formula	space group	method	remark	result
orthorhombic BeGe2P2	F222	r²SCAN+rVV10	-	magnetic moment 0.00 μB per formula unit
tetragonal Fe6PtNi	P4/mmm	DFT-r2SCAN	another spin order may be lower	total magnetic moment per formula unit 18.67 μB
orthorhombic barium zinc oxysulfide	Cmcm	r²SCANh	-	magnetic moment per formula unit 0.00 μB
rhombohedral Zr8V15SbO56	R3	DFT-r2SCAN	-	magnetic moment 0.00 μB per formula unit
La4AsS3	I4/mmm	DFT-r2SCAN	-	magnetic moment 0.00 μB per formula unit
hexagonal MnCrIr6	P-6m2	DFT-HSE06	-	magnetic moment per formula unit 4.32 μB
AgZnGaTe3	C2221	r²SCAN+rVV10	-	magnetic moment per formula unit 0.00 μB
tetragonal MoFePt2	P4/mmm	DFT-PBE	another spin order may be lower	total spin moment 3.36 μB/formula unit